Q: What does sX-LDA give for tetragonal RhPtAl2 (P4/mmm)?
A: The D(E) averaged from about 0.4 eV below to about 0.4 eV above EF is 0.249 states/eV per atom.

Q: What does HSE12 give for IrCo6Ni5 (Cmmm)?
A: The D(E) averaged from about 0.4 eV below to about 0.4 eV above EF is 0.296 states/eV per atom, the electron spin polarization in an energy window around EF is -40.38 % and the largest local spin magnetic moment μ_spin is 2.242 μ_B.

Task: estimate the optB88-vdW result for tetragonal NiCoS2 (P-4m2) (+1.5% uniaxial strain along [100], other dimensions held).
Answer: D(E) averaged from about 0.4 eV below to about 0.4 eV above EF 1.041 states/eV per atom and largest local spin magnetic moment μ_spin 1.251 μ_B

Q: What does HISS+SOC give for orthorhombic RuAuNi4Si6 (Pmm2)?
A: The D(E) averaged from about 0.4 eV below to about 0.4 eV above EF is 0.195 states/eV per atom.

Task: estimate the N12 result for V_Nb^0 (site 3 of 3) in monoclinic Hf3TaNb3C7 (Cm) (42-atom cell).
Answer: D(E) averaged from about 0.4 eV below to about 0.4 eV above EF 0.315 states/eV per atom

Task: estimate the vdW-DF-cx result for Sn5Se6 (R-3m).
Answer: D(E) averaged from about 0.4 eV below to about 0.4 eV above EF 0.436 states/eV per atom

Task: estimate the GFN1-xTB (tight binding) result for a neutral S-on-Se antisite in a sheet of NbWS3Se (36-atom cell).
Answer: D(E) averaged from about 0.4 eV below to about 0.4 eV above EF 0.597 states/eV per atom

Q: What does r2SCAN give for P_C (next to 3 Ti and 3 W) in rhombohedral Zr2WTi2C5 (R3m) (1 in 20)?
A: The D(E) averaged from about 0.4 eV below to about 0.4 eV above EF is 0.188 states/eV per atom.